- tetragonal Co1 Ga2 Mn1 in P4/mmm: DFT (r2SCAN) volume of the unit cell (4 atoms) 51.20 Å³
- Fe48Sn15As in Fmm2: DFT (r2SCAN) unit cell volume (Z = 4) 3602 Å³
- orthorhombic F4 Li2 Mg1 in Cmmm: DFT (r2SCAN) volume of the unit cell 141.3 Å³, number of formula units Z 2
- Cs2ZrO3 in Cmcm: DFT (r2SCAN) volume of the unit cell (24 atoms) 522.5 Å³
- trigonal Ba2 Bi2 Te5 in P-3m1: optB88-vdW unit cell volume (Z = 1) 365.0 Å³
- tetragonal Al4 Ca2 Ga3 Pd1 in P-4m2: DFT (r2SCAN) unit cell volume 194.4 Å³, number of formula units Z 1, volume per atom 19.44 Å³
- tetragonal Ba5 La1 in P4/mmm: HISS (remark: doubtful: it relaxed to a cell whose proportions differ from the given one's by over 8%) unit cell volume (Z = 1) 376.5 Å³, volume per atom 62.75 Å³
- SmMo2O7F in P2/c: DFT (r2SCAN) cell volume V (22 atoms) 337.0 Å³
- orthorhombic I1 La1 O4 Pb3 in Cmcm: HSE06+D3 cell volume (Z = 4) 744.5 Å³
- trigonal ordered In0.25Al0.75P in P3m1: GFN1-xTB (tight binding) cell volume V (8 atoms) 181.9 Å³
- 24R-carborundum in R3m: PET-MAD-S 1.6 (machine-learned potential) cell volume (hexagonal axes, Z = 24) 496.7 Å³, volume per atom 10.35 Å³
- tetragonal C1 S2 Ti2 in I4/mmm: PBE+D3(BJ) cell volume V (10 atoms) 165.7 Å³
- V5C4N in R-3m: DFT (r2SCAN) unit cell volume (hexagonal axes) 265.5 Å³, number of formula units Z 3, volume per atom 8.849 Å³
- orthorhombic Be1 Ga2 Ge1 N4 in Pmn21: hybrid DFT (HSE06) unit-cell volume (Z = 2) 163.8 Å³
- orthorhombic Li1 N4 Ta3 in Pnnm: DFT (r2SCAN) volume of the unit cell (16 atoms) 161.3 Å³
- tetragonal Nb5 W2 in I4/mmm: DFT (r2SCAN) unit cell volume (14 atoms) 242.1 Å³
- trigonal C1 In1 in P-3: r2SCAN+rVV10 conventional cell volume 986.7 Å³, number of formula units Z 28, volume per atom 17.62 Å³
- rock-salt BaO in Fm-3m: r2SCANh cell volume V (Z = 4) 169.5 Å³
- triclinic Al2 Nb1 O8 Ta1 in P-1: DFT (r2SCAN) conventional cell volume 241.0 Å³, number of formula units Z 2, volume per atom 10.04 Å³
- monoclinic Co1 Cu1 Ti2 in Pm: DFT (PBEsol) unit cell volume (4 atoms) 52.90 Å³, volume per atom 13.23 Å³
- KNpSnBr6 in P-31c: r2SCAN+U volume of the unit cell (Z = 2) 703.6 Å³
- tetragonal Ba1 C2 Pd1 in P4/nmm: DFT (r2SCAN) unit cell volume (Z = 2) 181.0 Å³
- tetragonal O2 Pb1 Sn1 in P4mm: PET-OMat-S+D3(BJ) (machine-learned potential) cell volume (4 atoms) 73.77 Å³
- MgPdS in F-43m: DFT (r2SCAN) cell volume 210.2 Å³, number of atoms in the cell 12